DFT results

We ran BLYP on Y2Ir2Co (space group Immm) (at 5 GPa) and found that its magnetic moment per atom is 0.21 μB/atom.
When ferroelectric RbH₂PO₄ (space group Fdd2, #43) (at 300 kelvin) is calculated with r²SCAN, the a-axis κ_ph within one 100 nm crystallite is 1.7 W/(m·K), the lattice thermal conductivity along the b axis within a single 100 nm grain is 1.5 W/(m·K) and the lattice thermal conductivity along the c axis within a single 100 nm grain is 1.3 W/(m·K).
We ran r²SCAN on Heusler Co₂VSi and found that its magnetic moment per atom is 0.75 μB/atom.
We ran r²SCAN on an antimony substitutional on zinc (site 1 of 2) in ordered Cd₀.₂₅Zn₀.₇₅S (space group P-4m2, #115) (1 out of 12) and found that its total magnetic moment per cell is 1 μB and its largest atomic spin magnetic moment is 0.299 μB.
When La8AsP3Te4 (space group R-3m) is calculated with r2SCAN+rVV10, the interband part of Im ε(ω) at a photon energy of 3 eV is 5.7 and the interband part of Im ε(ω) at a photon energy of 5 eV is 8.8.
We ran GGA-PBEsol on a fluorine substitutional on chlorine in YbH₂O₂Cl (space group P2₁/m, #11) (1 out of 4) and found that its near-Fermi-level density of states (DOS, window half-width ≈ 0.4 eV) is 2.600 states/eV per atom.
We ran GGA-PBEsol on rhombohedral Ba₂BiSbO₆ and found that its ΔE_f is -2.17 eV atom⁻¹.
We ran r2SCAN+U on BaMn2O(PO4)2 (space group C2) (at 600 K) and found that its third-order anharmonic force in classically sampled thermal configurations as a percent of the harmonic force is 19, its percent 4-phonon contribution to τ⁻¹ of heat-carrying phonons is 25 and its 100 × κ_C/(κ_P + κ_C) is 31.
When Hg₃Tl₆SeS₂ (space group C2/m, #12) is calculated with r2SCAN+rVV10, the L* value is 72, the CIELAB a* (+ red, − green) is 1, the b* coordinate in CIELAB colour space is -9 and the chroma C* is 9.
When Ti₆NbAl₅ (space group P2/m, #10) (external pressure of 12 GPa) is calculated with r²SCAN, the near-Fermi-level density of states (DOS, window half-width ≈ 0.4 eV) is 0.703 states/eV per atom.
We ran Boltzmann equation in r2SCAN+U on Cu2NiSiO5 (space group C2/m) and found that its κ_C/(κ_P + κ_C) at T = 300 K (r2SCAN+U phonon BTE) is 5.00 % and its r2SCAN+U BTE mode-averaged phonon linewidth normalized by frequency at 300 K is 2.30 %.
We ran HSE06+SOC on free carriers (electrons) in PtS₂ (space group R-3m, #166) and found that its maximum S²σ/τ at 300 K for abs(S) ≥ 100 μV/K is 20 ×10¹⁰ W/(m K² s).
When Pd₄ZnCuAl₂ (space group Cmmm, #65) is calculated with r²SCAN, the min. optical phonon freq. at Γ (imag. as negative) is 18.89 cm-1.
We ran r²SCAN on Mg₂LiY (space group P4/mmm, #123) (superlattice with a 1 + 1 repeat) and found that its density is 2.466 g/cm^3, its mean nearest-neighbour (NN) spacing is 3.088 Å, its unit-cell edge length a is 3.542 Å, its c-axis lattice parameter is 7.753 Å, its average bond length from Y to its 8 closest atoms is 3.349 Å and its average bond length from Li to its 8 closest atoms is 3.001 Å.
We ran r2SCAN+rVV10 on laitakarite (Bi₄Se₃) (space group R-3m, #166) and found that its average phonon frequency is 91 cm-1, its Debye temperature from the first moment of the phonon density of states is 174 K, its largest frequency gap in the phonon band structure is 0 cm-1, its energy of zero-point lattice vibrations is 16.9 meV atom⁻¹ and its gravimetric heat capacity at constant volume (298 K) is 0.160 kJ/(kg K).
When C12H12CuN2O6 (space group Cc) is calculated with r2SCAN+rVV10, the mean combined spin moment of each Cu atom and the polarization it induces is 1 μB.